We ran r²SCAN on LiGdP4O12 (space group C2/c) and found that its vibrational entropy (50 K) is 20 J/(mol K), its vibrational entropy (100 K) is 70 J/(mol K), its vibrational entropy (200 K) is 180 J/(mol K), its vibrational entropy (298 K) is 279 J/(mol K), its vibrational entropy (600 K) is 513 J/(mol K) and its vibrational entropy (1000 K) is 718 J/(mol K).
We ran PBEsol+DMFT on V₆RhGa (space group No. 200) and found that its electronic heat capacity coefficient γ is 29.624 mJ/(mol K²).
We ran r²SCAN on V3AuC2 (space group P63/mmc) and found that its energy above hull is 48 meV/atom, its cohesive energy is 5.93 eV/atom, its states at Fermi level is 0.82 per eV per atom, its unenhanced Sommerfeld coefficient is 11.52 mJ/(mol K²), its density is 9.15 g/cm³ and its formation energy with spin-orbit coupling is -0.493 eV/atom.
We ran PBEsol, quasi-harmonic to first order, at constant pressure, with the electrons' part, if any on Mn₂TiSi (space group No. 225) and found that its heat capacity at constant pressure at 300 K by PBEsol is 90.4 J/(mol K).
When CaLaFe2O6 (space group Pmn21) is calculated with r²SCAN+U, the energy above hull is 8 meV/atom, the states at Fermi level is 0.12 per eV per atom, the unenhanced Sommerfeld coefficient is 2.9 mJ/(mol K²) and the density is 5.58 g/cm³.
When CuSn with Ag substituted for 3 of the 10 Cu atoms and In for 5 of the 10 Sn atoms is calculated with r²SCAN, the volume change on forming from the elements is -1.62 %, the heat of formation is -0.0112 eV/atom and the energy above competing phases is 0.037 eV/atom.
When LaNb₂N₄ (space group No. 63) is calculated with r²SCAN, the energy above hull is 0.0 meV/atom, the cohesive energy is 6.51 eV/atom, the states at Fermi level is 0.19 per eV per atom, the unenhanced Sommerfeld coefficient is 3.22 mJ/(mol K²) and the density is 7.23 g/cm³.
We ran r²SCAN+rVV10 on amorphous As48Ga17Se35 (remark: a learned potential made the glass; the alloy has partly unmixed) and found that its vibrational entropy at 300 K is 4.63 k_B per atom and its zero-point energy is 28.2 meV/atom.
When CoTi₄(PO₄)₆ (space group No. 148) is calculated with r²SCAN+U, the isochoric heat capacity (50 K) is 74 J/(mol K), the isochoric heat capacity (100 K) is 210 J/(mol K), the isochoric heat capacity (200 K) is 427 J/(mol K), the isochoric heat capacity (298 K) is 560 J/(mol K), the isochoric heat capacity (600 K) is 749 J/(mol K) and the isochoric heat capacity (1000 K) is 822 J/(mol K).
When Ta₂Au (space group No. 69) is calculated with r²SCAN, the energy above hull is 32 meV/atom, the cohesive energy is 6.56 eV/atom, the states at Fermi level is 0.56 per eV per atom, the unenhanced Sommerfeld coefficient is 3.99 mJ/(mol K²), the density is 17.61 g/cm³ and the formation energy with spin-orbit coupling is -0.137 eV/atom.
When Mg5Au2Ga5 (space group C2/m) is calculated with r²SCAN, the energy above hull is 60 meV/atom, the cohesive energy is 2.72 eV/atom, the states at Fermi level is 0.29 per eV per atom, the unenhanced Sommerfeld coefficient is 8.2 mJ/(mol K²), the density is 6.33 g/cm³ and the formation energy with spin-orbit coupling is -0.265 eV/atom.
We ran r²SCAN on FePd5Te (space group P4/mmm) and found that its energy above hull is 27 meV/atom, its cohesive energy is 4.14 eV/atom, its states at Fermi level is 0.54 per eV per atom, its unenhanced Sommerfeld coefficient is 8.96 mJ/(mol K²), its density is 10.2 g/cm³ and its formation energy with spin-orbit coupling is -0.209 eV/atom.
When rock-salt InN (space group Fm-3m) is calculated with r²SCAN, the vibrational entropy (50 K) is 2.8 J/(mol K), the vibrational entropy (100 K) is 12.0 J/(mol K), the vibrational entropy (200 K) is 31.4 J/(mol K), the vibrational entropy (298 K) is 47.0 J/(mol K), the vibrational entropy (600 K) is 78.6 J/(mol K) and the vibrational entropy (1000 K) is 103.4 J/(mol K). Experimentally, InN (hexagonal, P63mc) has a standard entropy of 43.5 J/(mol K) (298 K).
When Ta₂Nb₅V₅ (space group No. 10) is calculated with PBEsol+DMFT, the electronic heat capacity coefficient γ is 62.86 mJ/(mol K²).
We ran r²SCAN+rVV10 on a-Si–Ca–O–N (26.8 at.% Si, 12.6 at.% Ca, 49.7 at.% O and 10.9 at.% N) (remark: a learned potential made the glass) and found that its vibrational entropy at 300 K is 1.86 k_B per atom and its zero-point energy is 93.6 meV/atom.
We ran r²SCAN+rVV10 on La₆GeSb₂Se₃ (space group No. 12) and found that its energy above hull is 25 meV/atom, its cohesive energy is 5.43 eV/atom, its states at Fermi level is 0.35 per eV per atom, its unenhanced Sommerfeld coefficient is 10.0 mJ/(mol K²), its density is 6.21 g/cm³ and its formation energy with spin-orbit coupling is -1.837 eV/atom.